compound  symmetry  theory  result
Hf2Pd  I4/mmm  PET-OMAD-S (machine-learned potential)  unit cell volume (6 atoms) 113.3 Å³
CaTiCu2Ge  I-4m2, No. 119  LDA  unit cell volume 165.6 Å³; number of atoms in the cell 10
Cu2SiSe2S  Cmc2_1, No. 36  r2SCAN+rVV10  unit cell volume 461.8 Å³; number of atoms in the cell 24
YGe3  Cmcm, No. 63  PBEsol  unit cell volume 320.3 Å³; number of formula units Z 4
Zr3B2S2  P-6m2, No. 187  r2SCAN  unit cell volume 101.1 Å³; number of formula units Z 1
LaAcMo2N6  Pc, No. 7  r2SCAN+D4  unit cell volume (Z = 2) 266.0 Å³
Hg4SSe3  Pm  SevenNet-0 (machine-learned potential)  unit cell volume 239.1 Å³; number of formula units Z 1; volume per atom 29.89 Å³
UB4  P4/mbm, No. 127  optB88-vdW  unit cell volume 196.2 Å³; number of atoms in the cell 20
W2CSi  R-3m  PBEsol  unit cell volume (hexagonal axes) 151.4 Å³; number of atoms in the cell 12
Sr2ZnO2I2  Cmce  r2SCAN+rVV10  unit cell volume 656.3 Å³; number of atoms in the cell 28
SrCa5Ge2O2  I4/mmm, No. 139  PBEsol  unit cell volume 422.8 Å³; number of formula units Z 2
SrCaAu2As2  Imm2, No. 44  PBEsol  unit cell volume 550.8 Å³; number of atoms in the cell 24